DFT results

compound, symmetry, functional, remark, result
BiTiO₃, #221, MACE-MPA-0 (machine-learned potential), -, cell volume 62.30 Å³; number of formula units Z 1; volume per atom 12.46 Å³
K₂CrO₃, #15, r2SCAN+U, -, cell volume (Z = 4) 367.9 Å³
MnCo3, Immm, r2SCAN, -, cell volume (Z = 2) 92.40 Å³
1:2 ordered perovskite Ba₃ZnTa₂O₉, -, HSE06, -, cell volume 205.8 Å³; number of atoms in the cell 15
Ag₅Al₃, #38, r2SCAN, -, cell volume (Z = 2) 263.2 Å³
Al₂AsP, #115, r2SCAN, -, cell volume 86.52 Å³; number of formula units Z 1
Ir, -, r2SCAN, doubtful, cell volume (4 atoms) 57.17 Å³
PuOs₂Si₂, #139, MACE-MPA-0 (machine-learned potential), -, cell volume 171.8 Å³; number of atoms in the cell 10